Al3BiSb2O6 [C2/m, #12] | DFT-r2SCAN | density of states within about 0.4 eV of the Fermi level 0.136 states/eV per atom | highest zone-centre vibration of the computed cell 624.0 cm⁻¹ | energy of mixing from AlBiO2 and AlSbO2 in the C2/m structure -0.285 meV/atom
Nb3MoCo8 [P3m1], neutral Nb vacancy (next to 12 Co, 1 Mo and 3 Nb), 36-atom cell | DFT-PBEsol | density of states within about 0.4 eV of the Fermi level 1.457 states/eV per atom | spin polarisation near the Fermi level -6.87 % | net spin moment of the cell 11.59 μB | largest spin moment on one atom 0.730 μB
Hf4CuGa [P4/mcc], neutral Cu vacancy, 24-atom cell | HSE12s | density of states within about 0.4 eV of the Fermi level 0.818 states/eV per atom
MgIr2Sn2 [Pmmn, #59], neutral Ir vacancy defect (8-fold site), 30 atoms/cell | DFT-r2SCAN | density of states within about 0.4 eV of the Fermi level 0.349 states/eV per atom